[r2SCAN+rVV10] monoclinic C16H13NO5S2Se [P2_1]: E_above_hull = 249 meV/atom, energy of cohesion = 5.00 eV/atom, calculated density = 1.90 g/cm³
[r2SCAN + SOC] paraelectric antimony sulphoiodide: σa/τ (undoped, 900 K) = 0.00012 ×10¹⁸ per Ω m s, σbb/τ at zero doping and T = 900 K = 0.0010 ×10¹⁸ per Ω m s, σc/τ (undoped, 900 K) = 0.00045 ×10¹⁸ per Ω m s
[PET-MAD-S 1.6 (machine-learned potential)] orthorhombic Ga3In2BP6 [Pmm2], at the lattice parameters of In2Ga3BAs6: lowest zone-center optical phonon frequency (negative if imaginary) = 52.65 cm-1
[r2SCAN+rVV10] orthorhombic Ba3GeS5 [Pnma] (remark: without LO-TO splitting): maximum zone-center phonon frequency (no LO-TO splitting) = 434 cm-1
[rVV10] triclinic Sn3STe3Se2 [P1]: mean atomic volume = 29 Å³ per atom
[HSE06] tetragonal silver(II) sulphate (AgSO4) [I-4]: E_f = -0.8 eV/atom
[r2SCAN] tetragonal anhydrous magnesium sulfate (MgSO4) [I4_1/amd]: r²SCAN energy gap without spin-orbit interaction = 6.75 eV
[r2SCAN + SOC] hexagonal FeZr3Sc3Te2 [P-62m]: orbital moment μL of Zr for spins parallel to the c axis = -0.001 Bohr magnetons, orbital magnetic moment of scandium with spins along the a axis = -0.002 Bohr magnetons, orbital magnetic moment of zirconium with spins along the a axis = -0.002 Bohr magnetons
[r2SCAN] tetragonal SnMg2SiN4 [I-42m] (remark: signs depend on the cell's orientation): piezoelectric tensor component e14 = -0.71 C m⁻², piezoelectric tensor component e36 = -0.52 C m⁻²
[r2SCAN+rVV10] non-crystalline Si0.79Ca0.21O1.79 (remark: a learned potential made the glass): mean Z*_Ca = 2.31 e, mean Z*_O = -1.66 e, mean Z*_Si = 3.16 e
[r2SCAN] tetragonal IrCrZnO6 [P4_2nm]: volume dependence of the magnetic moment, ∂ln m/∂ln V = 2.34, incompressibility K = 205 GPa
[r2SCAN+rVV10] C3H5KO4 [P21/c]: E_above_hull = 143 meV/atom, energy of cohesion = 4.56 eV/atom, calculated density = 1.91 g/cm³
[r2SCAN] rhombohedral AlCr3Ta2 [R-3m]: elastic stiffness C11 = 368 GPa, elastic stiffness C12 = 201 GPa, elastic stiffness C13 = 127 GPa, elastic stiffness C33 = 413 GPa, elastic stiffness C44 = 108 GPa, elastic stiffness C14 = 7.3 GPa
[r2SCAN+rVV10] tetragonal AlGaZnTe4 [I-4]: principal EFG component Vzz at the Te site = -27.1 ×10²¹ V/m², ηQ(Te) = 0.65
[PBEsol] rhombohedral SnCuAu2 [R3m], -0.5% biaxial strain parallel to (10-10): lowest zone-center optical phonon frequency (negative if imaginary) = 80.63 cm-1
[r2SCAN] PdSi on Si(001), with segregated Au: interface energy per unit area = 0.94 J m⁻²
[r2SCAN+rVV10] tetragonal SnRb2Te5 (100) [I4/mcm], outermost layer 2 Te, subsurface Rb2SnTe, from the bulk band edges: surface EA = 4.2 eV
[r2SCAN] orthorhombic Fe2CrV3 [Cmmm] (remark: metallic, and in good metals electrons carry most of the heat): Pugh's ratio B/G = 1.11, longitudinal sound velocity = 5.77 km s⁻¹, vt = 3.69 km s⁻¹, average speed of sound = 4.06 km s⁻¹, Debye characteristic temperature = 517 K, minimum lattice thermal conductivity κ_min = 1.3 W/mK
[HSE06] rutile tin(IV) oxide [P4_2/mnm], diffusion of interstitial As, +3 charge state (remark: r2SCAN's barrier changed by -0.36 eV from the smaller supercell to the larger, so it may not be converged in the cell's size): E_mig for 3D diffusion = 1.61 eV
[r2SCAN] hexagonal Fe3MgB2 [P6_422]: E_f = -0.1 eV/atom
[r2SCAN+U] monoclinic BiMnFeCmO6 [P2_1]: mean atomic volume = 12 Å³ per atom
[HSE06] monoclinic TiZr2HfN4 [C2] (remark: doubtful: it includes the strain energy of another functional's geometry): E_f = -1.8 eV/atom
[r2SCAN] orthorhombic CuPdZr2 [Amm2]: ħω_p = 2.76 eV, root mean square (RMS) electron velocity on the Fermi surface = 2.79 ×10⁵ m/s, bulk resistivity × electron mean free path = 19.8 ×10⁻¹⁶ Ω m², min. plasma freq. = 2.36 eV, ħω_p (max) = 3.30 eV, figure of merit ρλ along the optimal transport axis = 15.0 ×10⁻¹⁶ Ω m²
[optB86b-vdW] tetragonal CoMoVTi (110) [P4mm], 6.4 Å thick film (remark: doubtful: it includes the strain energy of another functional's geometry): surface energy per unit area = 2.7 J m⁻²
[r2SCAN+rVV10 with HSE06 band edges] bilayer with LaOCl on top of BiOI: conduction band discontinuity ΔEc (positive if higher in LaOCl) = 2.63 eV
[r2SCAN] tetragonal Al2Mo5Ti [P-4m2]: shear modulus G = 114 GPa, E-modulus = 290 GPa, negative ratio of transverse to axial strain = 0.27, calculated density = 7.91 g/cm³, incompressibility K = 215 GPa, universal anisotropy = 0.22
[PET-OMAD-S (machine-learned potential)] trigonal CaRbSbI6 [P312]: E_f = -1.2 eV/atom
[r2SCAN] AgCrSnS4 [Imma] (remark: without LO-TO splitting): maximum zone-center phonon frequency (no LO-TO splitting) = 366 cm-1
[r2SCAN] tetragonal AuLa2O4 [I4/mmm]: mean atomic volume = 15 Å³ per atom
[r2SCAN] trigonal MoW2GeC4 [P3m1], -1% biaxial strain parallel to (11-20): lowest zone-center optical phonon frequency (negative if imaginary) = 55.64 cm-1
[r2SCAN] tetragonal Sn3PtBa [I4mm]: Drude plasma frequency = 4.3 eV, rms Fermi velocity √⟨v_F²⟩ = 0.77 ×10⁶ m/s, ω_log = 10 meV, coupling-weighted RMS phonon energy = 12 meV, product λ⟨ω²⟩ of electron-phonon coupling strength and mean-square phonon energy = 52 meV², phonon energy at which the cumulative electron-phonon coupling λ(ω) reaches half its total = 11 meV
[r2SCAN+rVV10] TlReOBr4 [C2/m]: 6s-projected local density of states at the Fermi level per eV per thallium atom = 0.002, 6p-projected local density of states at the Fermi level per eV per thallium atom = 0.006, 5d-projected local density of states at the Fermi level per eV per rhenium atom = 0.29, 2p-projected local density of states at the Fermi level per eV per oxygen atom = 0.13, 4p-projected local density of states at the Fermi level per eV per bromine atom = 0.015